Calculated properties

* monoclinic LiTa$_{3}$O$_{8}$ (Cm, monoclinic): r2SCAN unit-cell volume 319.6 Å³, number of atoms in the cell 24, volume per atom 13.32 Å³
* tetragonal MgCdSn$_{2}$Sb$_{4}$ (I$\bar{4}$, tetragonal): HISS unit-cell volume 1641 Å³, number of formula units Z 6, volume per atom 34.20 Å³